Simulation summary

Al4B6O15 (R3), holes
functional: HSE06 + spin-orbit coupling
S (300 K, doping 1e+18 cm⁻³): 728 μV/K
S (300 K, doping 1e+19 cm⁻³): 530 μV/K
S (300 K, doping 1e+20 cm⁻³): 332 μV/K
S (300 K, doping 1e+21 cm⁻³): 137 μV/K